First-principles data

formula	space group	system	method	remark	donor ionisation energy (EC − ED) [eV]	ionisation energy of the defect's deepest level with respect to the closer band edge [eV]
YTa₃N₆	#11	interstitial magnesium	a hydrogen-like model (on r2SCAN's band mass)	a hydrogen-like estimate	0.00	0.00